First-principles data

| Crystal | Space group | Functional | Result |
|---|---|---|---|
| AuScTe2 | P21/c | r2SCAN+rVV10 | Au 5d PDOS per atom integrated over occupied states 9.7; band center ε_5d − E_VBM of occupied Au states -4.81 eV; Sc 3d PDOS per atom integrated over occupied states 1.8; band center ε_3d − E_VBM of occupied Sc states -2.35 eV; Te 5s PDOS per atom integrated over occupied states 1.9; band center ε_5s − E_VBM of occupied Te states -11.08 eV |
| Pu4Sn3O4 | No. 139 | DFT-r2SCAN | Pu 6d PDOS per atom integrated over occupied states 1.6; plutonium 6d band centre (filled states only, Fermi level at zero) -4.45 eV; Pu 5f PDOS per atom integrated over occupied states 5.2; plutonium 5f band centre (filled states only, Fermi level at zero) -1.27 eV; Sn 5s PDOS per atom integrated over occupied states 1.4; tin 5s band centre (filled states only, Fermi level at zero) -6.94 eV |
| LaPd4Te2 | No. 136 | DFT-r2SCAN | Te 5s PDOS per atom integrated over occupied states 1.6; tellurium 5s band centre (filled states only, Fermi level at zero) -12.57 eV; Te 5p PDOS per atom integrated over occupied states 4.1; tellurium 5p band centre (filled states only, Fermi level at zero) -4.42 eV |
| CsHg(NO3)Cl2 | No. 194 | DFT-r2SCAN | Cl 3p PDOS per atom integrated over occupied states 5.6; band center ε_3p − E_VBM of occupied Cl states -1.89 eV; O 2p PDOS per atom integrated over occupied states 4.5; band center ε_2p − E_VBM of occupied O states -2.89 eV |
| MnFe2Ti3(PO4)6 | No. 1 | r2SCAN+U | P 3p PDOS per atom integrated over occupied states 1.0; band center ε_3p − E_VBM of occupied P states -7.13 eV; O 2p PDOS per atom integrated over occupied states 5.0; band center ε_2p − E_VBM of occupied O states -4.91 eV |
| Ce4Mg7Ge6 | No. 12 | DFT-r2SCAN | Ce 5d PDOS per atom integrated over occupied states 2.3; cerium 5d band centre (filled states only, Fermi level at zero) -2.34 eV; Ce 4f PDOS per atom integrated over occupied states 1.2; cerium 4f band centre (filled states only, Fermi level at zero) -0.37 eV; Ge 4s PDOS per atom integrated over occupied states 1.5; germanium 4s band centre (filled states only, Fermi level at zero) -8.59 eV |
| Ti5VCo6 | No. 71 | DFT-r2SCAN | Ti 3d PDOS per atom integrated over occupied states 2.9; titanium 3d band centre (filled states only, Fermi level at zero) -2.33 eV; V 3d PDOS per atom integrated over occupied states 3.9; vanadium 3d band centre (filled states only, Fermi level at zero) -1.60 eV; Co 3d PDOS per atom integrated over occupied states 7.8; cobalt 3d band centre (filled states only, Fermi level at zero) -2.51 eV |
| BaCoGe | P4/nmm | r2SCAN+rVV10 | Ge 4p PDOS per atom integrated over occupied states 3.6; germanium 4p band centre (filled states only, Fermi level at zero) -2.63 eV |
| La3MnPt8 | R3m | DFT-r2SCAN | Pt 5d PDOS per atom integrated over occupied states 8.9; platinum 5d band centre (filled states only, Fermi level at zero) -3.46 eV |
| Ca2GaSi | No. 38 | DFT-r2SCAN | Ga 4s PDOS per atom integrated over occupied states 1.4; gallium 4s band centre (filled states only, Fermi level at zero) -6.11 eV; Ga 4p PDOS per atom integrated over occupied states 2.9; gallium 4p band centre (filled states only, Fermi level at zero) -1.93 eV; Si 3p PDOS per atom integrated over occupied states 3.7; silicon 3p band centre (filled states only, Fermi level at zero) -1.97 eV |
| Sn2PoS6 | No. 162 | r2SCAN+rVV10 | Sn 5s PDOS per atom integrated over occupied states 1.2; band center ε_5s − E_VBM of occupied Sn states -7.91 eV; Sn 5p PDOS per atom integrated over occupied states 2.0; Po 6p PDOS per atom integrated over occupied states 2.8; S 3p PDOS per atom integrated over occupied states 4.6; band center ε_3p − E_VBM of occupied S states -2.26 eV |
| GdURu2 | No. 123 | DFT-r2SCAN | U 5f PDOS per atom integrated over occupied states 2.9; uranium 5f band centre (filled states only, Fermi level at zero) -1.31 eV; Ru 4d PDOS per atom integrated over occupied states 7.2; ruthenium 4d band centre (filled states only, Fermi level at zero) -2.48 eV |
| C7H4Cl4FGaO | No. 11 | r2SCAN+rVV10 | C 2p PDOS per atom integrated over occupied states 2.6; band center ε_2p − E_VBM of occupied C states -4.43 eV; O 2p PDOS per atom integrated over occupied states 4.5; band center ε_2p − E_VBM of occupied O states -4.55 eV; Cl 3p PDOS per atom integrated over occupied states 5.3; band center ε_3p − E_VBM of occupied Cl states -1.62 eV |
| Sr5O4 | No. 87 | DFT-r2SCAN | O 2p PDOS per atom integrated over occupied states 5.4; band center ε_2p − E_VBM of occupied O states -4.56 eV |
| RbRhNp2S4 | No. 63 | DFT-r2SCAN | Rb 4p PDOS per atom integrated over occupied states 6.0; rubidium 4p band centre (filled states only, Fermi level at zero) -11.38 eV; Rh 4d PDOS per atom integrated over occupied states 8.2; rhodium 4d band centre (filled states only, Fermi level at zero) -2.29 eV; Np 6d PDOS per atom integrated over occupied states 2.2; Np 5f PDOS per atom integrated over occupied states 4.1 |
| KHgScF6 | No. 163 | DFT-r2SCAN | K 3p PDOS per atom integrated over occupied states 6.0; band center ε_3p − E_VBM of occupied K states -9.52 eV; Hg 5d PDOS per atom integrated over occupied states 9.9; band center ε_5d − E_VBM of occupied Hg states -3.38 eV; Sc 3d PDOS per atom integrated over occupied states 1.0; band center ε_3d − E_VBM of occupied Sc states -2.49 eV |
| Ca2Ir4Ge3Si | No. 115 | DFT-r2SCAN | Ir 5d PDOS per atom integrated over occupied states 8.2; iridium 5d band centre (filled states only, Fermi level at zero) -3.15 eV; Ge 4s PDOS per atom integrated over occupied states 1.5; germanium 4s band centre (filled states only, Fermi level at zero) -9.65 eV; Ge 4p PDOS per atom integrated over occupied states 3.0; germanium 4p band centre (filled states only, Fermi level at zero) -4.21 eV |
| CuAs4S3Cl | Pbcm | r2SCAN+rVV10 | Cu 3d PDOS per atom integrated over occupied states 9.7; band center ε_3d − E_VBM of occupied Cu states -1.24 eV; As 4s PDOS per atom integrated over occupied states 1.8; band center ε_4s − E_VBM of occupied As states -10.23 eV; As 4p PDOS per atom integrated over occupied states 3.0; S 3p PDOS per atom integrated over occupied states 4.4 |
| WMoGe4 | No. 123 | DFT-r2SCAN | Ge 4p PDOS per atom integrated over occupied states 2.6; germanium 4p band centre (filled states only, Fermi level at zero) -4.58 eV |
| Na4Ag2SbP | Amm2 | DFT-r2SCAN | P 3p PDOS per atom integrated over occupied states 4.5; band center ε_3p − E_VBM of occupied P states -1.51 eV |
| Cu2Ge | No. 62 | DFT-r2SCAN | Cu 3d PDOS per atom integrated over occupied states 9.7; copper 3d band centre (filled states only, Fermi level at zero) -3.49 eV; Ge 4s PDOS per atom integrated over occupied states 1.6; germanium 4s band centre (filled states only, Fermi level at zero) -8.79 eV; Ge 4p PDOS per atom integrated over occupied states 3.2; germanium 4p band centre (filled states only, Fermi level at zero) -4.15 eV |
| Fe2Ni6Ge | No. 12 | DFT-r2SCAN | Ge 4p PDOS per atom integrated over occupied states 3.4; germanium 4p band centre (filled states only, Fermi level at zero) -4.95 eV |
| bismuth orthoniobate | No. 5 | DFT-r2SCAN | O 2p PDOS per atom integrated over occupied states 4.9; band center ε_2p − E_VBM of occupied O states -2.75 eV |
| CH8GaN | C2/c | r2SCAN+rVV10 | Ga 4p PDOS per atom integrated over occupied states 1.8; band center ε_4p − E_VBM of occupied Ga states -0.85 eV; C 2p PDOS per atom integrated over occupied states 3.2; band center ε_2p − E_VBM of occupied C states -4.44 eV |